First-principles data

| Formula | Symmetry | Case | Method | Volume per atom [Å3/atom] |
|---|---|---|---|---|
| CoAuCu | P3m1 | +3% biaxial strain in the (11-20) plane | r2SCAN+rVV10 | 14.1 |